Simulation summary

GGA-PBEsol predicts that lutetium orthoniobate (Cmcm) has a lowest optical phonon at the zone centre (negative if imaginary) of 82.56 cm⁻¹, a mean electronic relative permittivity of 3.816 and a long-wavelength refractive index (mean over directions) of 1.953.
r²SCAN predicts that InAl4P3As2 (Imm2) (-3.6% biaxial strain in the (001) plane) has a lowest optical phonon at the zone centre (negative if imaginary) of 62.00 cm⁻¹.